Calculated properties

r2SCAN+rVV10 gives TiNiTe5 [No. 63] (nonmagnetic calculation) a density of 6.82 g/cm³, a cohesive energy of 3.61 eV/atom and a states at Fermi level of 0.389 per eV per atom.
DFT-r2SCAN gives Zn2SrGe2O7 [No. 31] a net magnetic moment of 0.0 μB/atom.